- AgAlSeS (space group Cc): r2SCAN K0 63 GPa
- Sc2ZrTe4 (space group No. 12): r2SCAN+rVV10 K0 55 GPa
- C7H10Al3FNO12P3 (space group No. 2): r2SCAN+rVV10 K0 52 GPa
- Mg3Sc6Hf2Ti (space group No. 65): PET-MAD-S 1.6 (machine-learned potential) K0 55 GPa
- Sr2BeN2 (space group No. 12): r2SCAN K0 61 GPa
- La4Re6O19 (space group No. 197): r2SCAN K0 134 GPa
- NaCl-type ScSe: r2SCAN+rVV10 K0 92 GPa
- CuCoAs2O7 (space group No. 1): r2SCAN+U K0 108 GPa
- Sc2In2YN5 (space group No. 160): PBEsol0 K0 208 GPa
- Y2Hf2O5Se2 (space group No. 139): r2SCAN+rVV10 K0 129 GPa
- Y3CoNi2Al3 (space group No. 189): PBEsol K0 102 GPa
- Ba2Pt2SnSbGe4 (space group No. 38): PBEsol K0 82 GPa
- Ba4YMn3O12 (space group No. 166): r2SCAN+U K0 118 GPa
- Pd6InBi11 (space group C2): r2SCAN K0 81 GPa
- Cr2TiSe4 (space group No. 8): r2SCAN K0 67 GPa
- V8Ga2C3N3 (space group No. 164): HSE06 K0 234 GPa